DFT results

Q: What does r²SCAN give for MgNi2Zn in I4/mmm, #139?
A: The principal EFG component Vzz at the Mg site is -0.23 ×10²¹ V/m², the EFG asymmetry (Mg) is 0.00, the magnitude of e²qQ/h at the Mg site is 1.11 MHz, the highest pure quadrupole resonance frequency of magnesium is 0.333 MHz, the principal EFG component Vzz at the Ni site is 1.20 ×10²¹ V/m² and the EFG asymmetry (Ni) is 0.00.

Q: What does r²SCAN+rVV10 give for MnRhSe4 in P2/m?
A: The principal EFG component Vzz at the Mn site is -1.20 ×10²¹ V/m², the EFG asymmetry (Mn) is 0.97, the magnitude of e²qQ/h at the Mn site is 9.60 MHz, the highest pure quadrupole resonance frequency of manganese is 2.55 MHz, the principal EFG component Vzz at the Rh site is -3.10 ×10²¹ V/m² and the EFG asymmetry (Rh) is 0.37.

Task: estimate the r²SCAN result for Hf2CBi in P6_3/mmc, #194.
Answer: principal EFG component Vzz at the Bi site -41.4 ×10²¹ V/m², EFG asymmetry (Bi) 0.00, magnitude of e²qQ/h at the Bi site 422 MHz and highest pure quadrupole resonance frequency of bismuth 70.3 MHz

Task: estimate the r²SCAN+U result for CuMgO2 in I4_1/amd, #141.
Answer: principal EFG component Vzz at the Cu site -16.7 ×10²¹ V/m², EFG asymmetry (Cu) 0.00, magnitude of e²qQ/h at the Cu site 89.1 MHz, highest pure quadrupole resonance frequency of copper 44.5 MHz, principal EFG component Vzz at the Mg site 1.94 ×10²¹ V/m² and EFG asymmetry (Mg) 0.00

Task: estimate the r²SCAN+rVV10 result for C16H18NO3P in P-1, #2.
Answer: principal EFG component Vzz at the P site -5.67 ×10²¹ V/m², EFG asymmetry (P) 0.61, principal EFG component Vzz at the N site -9.36 ×10²¹ V/m², EFG asymmetry (N) 0.31, magnitude of e²qQ/h at the N site 4.63 MHz and highest pure quadrupole resonance frequency of nitrogen 3.83 MHz

Task: estimate the r²SCAN result for Hf3Zr3AlBi2 in P-62m.
Answer: principal EFG component Vzz at the Bi site 3.08 ×10²¹ V/m², EFG asymmetry (Bi) 0.00, magnitude of e²qQ/h at the Bi site 31.5 MHz and highest pure quadrupole resonance frequency of bismuth 5.25 MHz

Q: What does r²SCAN give for CaFeRuGe2 in I-4m2, #119?
A: The principal EFG component Vzz at the Ca site is -1.79 ×10²¹ V/m², the EFG asymmetry (Ca) is 0.00, the magnitude of e²qQ/h at the Ca site is 1.77 MHz, the highest pure quadrupole resonance frequency of calcium is 0.379 MHz, the principal EFG component Vzz at the Fe site is -1.12 ×10²¹ V/m² and the EFG asymmetry (Fe) is 0.00.

Task: estimate the r²SCAN result for Ti4MoCu in P4/mmm.
Answer: principal EFG component Vzz at the Mo site 3.81 ×10²¹ V/m², EFG asymmetry (Mo) 0.00, magnitude of e²qQ/h at the Mo site 2.03 MHz, highest pure quadrupole resonance frequency of molybdenum 0.608 MHz, principal EFG component Vzz at the Cu site -2.59 ×10²¹ V/m² and EFG asymmetry (Cu) 0.00

Task: estimate the r²SCAN+rVV10 result for Y4SnTe3 in Cmmm, #65.
Answer: principal EFG component Vzz at the Sn site 0.75 ×10²¹ V/m² and EFG asymmetry (Sn) 0.99

Q: What does r²SCAN give for Zn4P6ON12 in I-43m, #217?
A: The principal EFG component Vzz at the O site is 0.00 ×10²¹ V/m², the principal EFG component Vzz at the N site is -5.89 ×10²¹ V/m², the EFG asymmetry (N) is 0.70, the magnitude of e²qQ/h at the N site is 2.91 MHz and the highest pure quadrupole resonance frequency of nitrogen is 2.69 MHz.

Task: estimate the r²SCAN+rVV10 result for InAlSe3 in P6_1, #169.
Answer: principal EFG component Vzz at the In site -4.99 ×10²¹ V/m², EFG asymmetry (In) 0.83, magnitude of e²qQ/h at the In site 93.1 MHz, highest pure quadrupole resonance frequency of indium 14.6 MHz, principal EFG component Vzz at the Al site -0.96 ×10²¹ V/m² and EFG asymmetry (Al) 0.96

Q: What does r²SCAN+rVV10 give for Ba6BiSb2As in P2_1/c, #14?
A: The principal EFG component Vzz at the Bi site is 23.3 ×10²¹ V/m², the EFG asymmetry (Bi) is 0.29, the magnitude of e²qQ/h at the Bi site is 238 MHz, the highest pure quadrupole resonance frequency of bismuth is 39.3 MHz, the principal EFG component Vzz at the Sb site is -7.28 ×10²¹ V/m² and the EFG asymmetry (Sb) is 0.61.